Calculated properties

## MoS2Se2W (space group P-3m1)
r²SCAN+rVV10 and r²SCAN results
mean longitudinal polar phonon: 38 meV

## HfMgN2 (space group I41/amd)
r2SCAN results
mean longitudinal polar phonon: 81 meV

## AsCuO2 (space group C2)
r2SCAN results
mean longitudinal polar phonon: 62 meV

## BeCd3Te4 (space group I-42m)
r²SCAN+rVV10 and r²SCAN results
mean longitudinal polar phonon: 22 meV

## half-Heusler VRuSb (space group F-43m)
r2SCAN results
mean longitudinal polar phonon: 37 meV

## Ba2HoInSe5 (space group Cmc21)
r²SCAN+rVV10 and r²SCAN results
mean longitudinal polar phonon: 21 meV

## LuBi3O6 (space group R-3)
r2SCAN results
mean longitudinal polar phonon: 49 meV

## gallium(III) telluride (space group I41md)
r²SCAN+rVV10 and r²SCAN results
mean longitudinal polar phonon: 20 meV